Simulation summary

Co2AlSi2 (space group P-3m1) by PBEsol+DMFT -> Sommerfeld coefficient 3.870 mJ/(mol K²)